First-principles data

formula; symmetry; case; theory; remark; result; experimental value
C15H11FO; P-1; -; r2SCAN+rVV10; -; volume 9.5 Å3/atom; -
Bi2CdPtO6; R3; -; r2SCAN meta-GGA; -; "m*_DOS (electrons) 1.4 m0; conduction-band effective DOS at room temperature 4.1e+19 cm⁻³; energy separation to the next conduction band 1.50 eV; hole effective mass mp* 2.3 m0; valence-band density-of-states effective mass 6.1 m0; 300 K effective density of valence-band states NV 3.8e+20 cm⁻³"; -
lacunar spinel AlMo4S8; F-43m, #216; neutral vacant molybdenum site, molybdenum-rich environment; r2SCAN meta-GGA; -; "defect formation energy (no ionic relaxation) 3.53 eV; change in total magnetic moment 0.0 μB"; -
PN2F5; P1, #1; under 3 GPa pressure; DD-r2SCANH; -; theoretical band gap 14.35 eV; -
Ca3AlN3; P21/c; -; r2SCAN meta-GGA; -; "shear modulus 53.3 GPa; modulus of elasticity 136 GPa; Poisson's ratio σ 0.28; density ρ 3.09 g/cc; bulk modulus 102 GPa; Ranganathan–Ostoja-Starzewski anisotropy index 0.45"; density 2.993 g/cm³ (monoclinic, single crystal, calculated from X-ray cell)
NaAgMnTe2; P3m1, #156; -; r2SCAN+rVV10; -; bulk modulus B 32 GPa; -
Zn2SiTe4; I-42m, #121; at a temperature of 600 K; r2SCAN+rVV10; -; "single-grain lattice thermal conductivity κl (a axis, 100 nm grain) 1.4 W/(m·K); lattice contribution to the thermal conductivity along b within one grain of size 100 nm 1.4 W/(m·K); lattice thermal conductivity κL of an individual 100 nm crystallite along the c axis 2.1 W/(m·K)"; -
zircon-type CaCrO4; -; carbon incorporated on the oxygen sublattice, in the growth limit that most favours this defect; r2SCAN with HSE06 band edges; further charges may be stable; defect formation enthalpy with the Fermi energy at midgap 6.58 eV; -
Ca2Rh2Al3; C2/m; -; r2SCAN meta-GGA; -; "elastic stiffness constant C11 92.0 GPa; elastic stiffness constant C12 42.6 GPa; elastic stiffness constant C13 42.3 GPa; elastic stiffness constant C22 137 GPa; elastic stiffness constant C23 88.8 GPa; elastic stiffness constant C33 141 GPa"; -
Al4AsSb3; P3m1, #156; -; GW (G0W0@PBEsol); -; theoretical band gap 0.94 eV; -
KBePO4; Pna21; O vacancy; HSE06 hybrid DFT; "further charges may be stable; From another starting structure this defect rearranged the whole cell, so a lower form exists, its energies are upper limits, and its levels may be wrong"; "(2+/1+) level relative to the valence band maximum 1.78 eV; (2+/1+) level's depth below the conduction band minimum 5.42 eV; (1+/0) level relative to the valence band maximum 2.77 eV; (1+/0) level's depth below the conduction band minimum 4.43 eV"; -
VPbO2; R-3m, #166; +3% uniaxial deformation along [1-100], cell otherwise fixed; DFT (PBEsol); -; total magnetic moment per atom 0.43 Bohr magnetons per atom; -
K2PtC6N6; P-31m, #162; -; evGW@r2SCAN; -; theoretical direct gap Eg,dir 10.35 eV; -
Zr3SiC; Cmcm, #63; -; r2SCAN meta-GGA; -; "Tc with μ* = 0.10 0.89 K; Tc with μ* = 0.16 0.11 K"; -
Ti4CO; I41md, #109; (101) surface plane, outermost layer O, subsurface Ti and Ti2O and, on the other side, outermost layer Ti, subsurface Ti2C, Ti and C; r2SCAN meta-GGA; -; "surface energy averaged over both terminations 2.15 J m⁻²; tensile surface stress averaged over both faces and all in-plane directions 1.0 N/m"; -
ZrCu4Al8; I4/mmm; -; r2SCAN meta-GGA; -; "Zr 4d partial density of states at the Fermi level per eV per Zr atom 1.00; Cu 3d partial density of states at the Fermi level per eV per Cu atom 0.055; Al 3p partial density of states at the Fermi level per eV per Al atom 0.16"; -